First-principles data

Crystal & Space group & Theory & Remark & E$_a$(CO$_2$(g) dissociative adsorption, RPBE) [eV] \\
\hline
FeCo$_6$Al$_3$(10-2) slab & P2$_1$/m & RPBE & on (10−2), C nearest to Co, O to Fe & 0.535 \\